[DFT (r2SCAN)] Au4Ba8Ca (space group C2/m, no. 12): cell volume per atom = 49.1 Å^3/atom
[DFT (r2SCAN)] GeMoO4 (space group Cc): ΔHf = -1.94 eV/atom
[HSE06+SOC] AgAlCd2Se4 (space group I-42m, no. 121), electrons: Seebeck coefficient (1e+18 cm⁻³ doping, 600 K) = -338 μV/K, Seebeck coefficient (1e+19 cm⁻³ doping, 600 K) = -157 μV/K, Seebeck coefficient (1e+20 cm⁻³ doping, 600 K) = -48 μV/K
[r2SCAN with HSE06 band edges] Ba2O6SrTe (space group R-3, no. 148), Ba vacancy, in the growth regime where the defect forms most readily (remark: further charges may be stable): formation energy (EF = Eg/2) = 0.22 eV